Calculated properties

compound & space group & case & theory & result & experiment \\
\hline
Na2SnO3 & C2/c & - & r²SCAN & distance to the convex hull 0.0 meV atom⁻¹; cohesive energy Ec 4.25 eV per atom; D_calc 4.90 g/cm³; ΔEf with SOC -1.921 eV per atom & Na2SnO3 (phase not stated): formation enthalpy = -276 kcal/mol (298 K) \\
Rb2Hf3OF12 & R-3m & at 600 K & r²SCAN & intragrain lattice thermal conductivity along a for a grain size of 100 nm 0.97 W/mK; phonon thermal conductivity in the b direction inside one 100 nm grain 0.97 W/mK; κL ∥ c (within one 100 nm grain) 0.56 W/mK & - \\
Ba2Mn(BO3)2 & C2/m & - & r²SCAN+U & distance to the convex hull 0.0 meV atom⁻¹; D_calc 5.19 g/cm³ & - \\
Bi4SeS5 & C2/m & H interstitial defect & the study of a defect (r²SCAN+rVV10, against HSE06's band edges) & E_f(defect) at EF = (EV + EC)/2 for the most favorable chemical potentials 0.10 eV & - \\